DFT results

Q: What does r2SCAN+rVV10 give for UMgBa3S6 (R-3c) (at 600 K)?
A: The phonon frequency below which 50% of the heat is carried for a grain size of 100 nm is 42 1/cm and the phonon frequency below which 90% of the heat is carried for a grain size of 100 nm is 111 1/cm.

Task: estimate the r2SCAN meta-GGA result for KLi3B4O8 (R-3) (at 600 K).
Answer: phonon frequency below which 50% of the heat is carried for a grain size of 100 nm 58 1/cm and phonon frequency below which 90% of the heat is carried for a grain size of 100 nm 183 1/cm

Task: estimate the r2SCAN meta-GGA result for SnBaSi2O6 (Cmcm) (at 300 K).
Answer: phonon frequency below which 50% of the heat is carried for a grain size of 100 nm 71 1/cm and phonon frequency below which 90% of the heat is carried for a grain size of 100 nm 456 1/cm

Task: estimate the r2SCAN+U result for Cr2AlInO6 (R3) (at 300 K).
Answer: phonon frequency below which 50% of the heat is carried for a grain size of 100 nm 107 1/cm and phonon frequency below which 90% of the heat is carried for a grain size of 100 nm 302 1/cm

Q: What does r2SCAN+rVV10 give for Ca2SiSe4 (Ama2) (at 300 K)?
A: The phonon frequency below which 50% of the heat is carried for a grain size of 100 nm is 59 1/cm and the phonon frequency below which 90% of the heat is carried for a grain size of 100 nm is 226 1/cm.

Task: estimate the r2SCAN meta-GGA result for AlPbIO6 (P312) (at 300 K).
Answer: phonon frequency below which 50% of the heat is carried for a grain size of 100 nm 106 1/cm and phonon frequency below which 90% of the heat is carried for a grain size of 100 nm 353 1/cm

Task: estimate the r2SCAN meta-GGA result for Bi2Ni4Zr3Sb2 (I-42m) (at 300 K).
Answer: phonon frequency below which 50% of the heat is carried for a grain size of 100 nm 65 1/cm and phonon frequency below which 90% of the heat is carried for a grain size of 100 nm 145 1/cm

Task: estimate the r2SCAN+rVV10 result for Mn3PSe8 (R-3m) (at 600 K).
Answer: phonon frequency below which 50% of the heat is carried for a grain size of 100 nm 63 1/cm and phonon frequency below which 90% of the heat is carried for a grain size of 100 nm 120 1/cm

Q: What does r2SCAN+rVV10 give for anticotunnite Cs2Se (at 300 K)?
A: The phonon frequency below which 50% of the heat is carried for a grain size of 100 nm is 25 1/cm and the phonon frequency below which 90% of the heat is carried for a grain size of 100 nm is 72 1/cm.

Task: estimate the r2SCAN+rVV10 result for AuSbTe (C2/c) (at 600 K).
Answer: phonon frequency below which 50% of the heat is carried for a grain size of 100 nm 33 1/cm and phonon frequency below which 90% of the heat is carried for a grain size of 100 nm 59 1/cm

Q: What does r2SCAN+rVV10 give for Mg2Al2Te2S3 (P-3m1) (at 300 K)?
A: The phonon frequency below which 50% of the heat is carried for a grain size of 100 nm is 72 1/cm and the phonon frequency below which 90% of the heat is carried for a grain size of 100 nm is 147 1/cm.

Task: estimate the r2SCAN meta-GGA result for NaBS2O8 (P2/c) (at 300 K).
Answer: phonon frequency below which 90% of the heat is carried for a grain size of 100 nm 646 1/cm

Q: What does r2SCAN meta-GGA give for YHfSbO6 (P-31c) (at 600 K)?
A: The phonon frequency below which 50% of the heat is carried for a grain size of 100 nm is 70 1/cm and the phonon frequency below which 90% of the heat is carried for a grain size of 100 nm is 257 1/cm.

Q: What does r2SCAN+rVV10 give for SmCsS2 (R-3m) (at 300 K)?
A: The phonon frequency below which 50% of the heat is carried for a grain size of 100 nm is 58 1/cm and the phonon frequency below which 90% of the heat is carried for a grain size of 100 nm is 118 1/cm.

Q: What does r2SCAN meta-GGA give for SnCuY3S7 (P6_3) (at 300 K)?
A: The phonon frequency below which 50% of the heat is carried for a grain size of 100 nm is 41 1/cm and the phonon frequency below which 90% of the heat is carried for a grain size of 100 nm is 126 1/cm.

Q: What does r2SCAN+rVV10 give for Sn2Cd2SbP3 (C2) (at 300 K)?
A: The phonon frequency below which 50% of the heat is carried for a grain size of 100 nm is 47 1/cm and the phonon frequency below which 90% of the heat is carried for a grain size of 100 nm is 109 1/cm.

Task: estimate the r2SCAN meta-GGA result for ZrMgBi2O6 (R3) (at 300 K).
Answer: phonon frequency below which 50% of the heat is carried for a grain size of 100 nm 49 1/cm and phonon frequency below which 90% of the heat is carried for a grain size of 100 nm 200 1/cm

Q: What does r2SCAN+U give for IrNi2ZnO6 (R3) (at 600 K)?
A: The phonon frequency below which 50% of the heat is carried for a grain size of 100 nm is 71 1/cm and the phonon frequency below which 90% of the heat is carried for a grain size of 100 nm is 160 1/cm.

Q: What does r2SCAN+rVV10 give for SnBa2CsS4Cl (I4/mcm) (at 300 K)?
A: The phonon frequency below which 50% of the heat is carried for a grain size of 100 nm is 41 1/cm and the phonon frequency below which 90% of the heat is carried for a grain size of 100 nm is 113 1/cm.

Q: What does r2SCAN+U give for Al2V2O7 (C2/c) (at 300 K)?
A: The phonon frequency below which 50% of the heat is carried for a grain size of 100 nm is 118 1/cm and the phonon frequency below which 90% of the heat is carried for a grain size of 100 nm is 381 1/cm.

Task: estimate the r2SCAN meta-GGA result for Sm2SiO4Te (Pbcm) (at 300 K).
Answer: phonon frequency below which 50% of the heat is carried for a grain size of 100 nm 67 1/cm and phonon frequency below which 90% of the heat is carried for a grain size of 100 nm 253 1/cm

Q: What does r2SCAN meta-GGA give for RuPSe (P2_1/c) (at 300 K)?
A: The phonon frequency below which 50% of the heat is carried for a grain size of 100 nm is 115 1/cm and the phonon frequency below which 90% of the heat is carried for a grain size of 100 nm is 199 1/cm.

Q: What does r2SCAN+rVV10 give for BiNaCs2 (P6_3/mmc) (at 300 K)?
A: The phonon frequency below which 50% of the heat is carried for a grain size of 100 nm is 29 1/cm and the phonon frequency below which 90% of the heat is carried for a grain size of 100 nm is 55 1/cm.

Q: What does r2SCAN+rVV10 give for Mg3Se2S (Cc) (at 300 K)?
A: The phonon frequency below which 50% of the heat is carried for a grain size of 100 nm is 62 1/cm and the phonon frequency below which 90% of the heat is carried for a grain size of 100 nm is 125 1/cm.